Simulation summary

1. Hf<sub>3</sub>Rh<sub>2</sub>Zn<sub>3</sub> (P-62m, hexagonal): r2SCAN mean Bader basin volume (Hf) 14.3 Å³, mean Bader basin volume (Rh) 21.1 Å³, mean Bader basin volume (Zn) 18.2 Å³
2. Ag3BiCd2O6 (C2/m), Ag on Cd's site, in equilibrium with the phases into which the crystal would decompose: r2SCAN with HSE06 band edges formation energy with Fermi level at valence band top (charge +1) 0.26 eV, formation energy with Fermi level at valence band top (charge 0) 0.85 eV, formation energy with Fermi level at valence band top (charge -1) 2.48 eV
3. Cr<sub>2</sub>FeO<sub>24</sub>P<sub>6</sub>V<sub>3</sub> (P1, triclinic): r2SCAN+U hole mass (at 15° from [01−1]) 10 m_e, hole mass (at 15° from [1−10]) 21 m_e
4. Pd<sub>4</sub>Sc<sub>3</sub>Zn (R-3m, rhombohedral): r2SCAN nearest neighbours (Sc–Pd) 2.71 Å, nearest neighbours (Pd–Zn) 2.79 Å
5. Fe<sub>8</sub>MnNiPt<sub>2</sub> (Pmm2, orthorhombic): r2SCAN net moment 2.27 μB per atom
6. AlGePSr<sub>2</sub> (P2<sub>1</sub>/m, monoclinic), vacancy on the strontium sublattice, at (0.18, 0.25, 0.4), Wyckoff 2e, for the growth condition that minimizes the defect's E<sub>f</sub>: r2SCAN+rVV10 with HSE06 band edges formation energy with Fermi level at valence band top (charge +2) 3.86 eV, formation energy with Fermi level at valence band top (charge 0) 3.46 eV, formation energy with Fermi level at valence band top (charge -2) 3.85 eV
7. CaCo<sub>2</sub>Ga (Pmma, orthorhombic): r2SCAN nearest neighbours (Co–Co) 2.40 Å, nearest neighbours (Co–Ga) 2.55 Å, nearest neighbours (Ca–Co) 2.86 Å
8. Cl<sub>6</sub>Cs<sub>2</sub>InRb<sub>3</sub> (C2/m, monoclinic): r2SCAN+rVV10 distance to the next valence band 1.31 eV